compound & symmetry & functional & result \\
\hline
Pb2CuNpS5 & Cmc2_1, #36 & r²SCAN & site moments (Cu) -0.18 μB; site moments (Np) 2.56 μB \\
MgHfCoPt & F-43m, #216 & r²SCAN & volume 16 Å³/atom \\